First-principles data

When CaMnZnF6 (calcium manganese zinc fluoride) in P312, trigonal is calculated with r²SCAN (remark: another spin order may be lower), the net magnetic moment is 5.00 μB per formula unit.
We ran r²SCAN on Ca2RuMnO6 (calcium ruthenium manganese oxide) in P21/c, monoclinic and found that its total magnetic moment is 1.0 μB per formula unit.
We ran r²SCAN on Na2InO2F in P-3m1, trigonal and found that its magnetic moment is 0.00 μB/formula unit.
When YFe2C2 (yttrium iron carbide) in Fddd, orthorhombic is calculated with r²SCAN, the total magnetic moment per formula unit is 0.00 μB.